- TiSb₂(110) (I4/mcm)/MgMoN₂(10-14) (P6₃/mmc) junction: r2SCAN+rVV10 (remark: this method failed a lab check: work of separation) work of separation 2.95 J/m²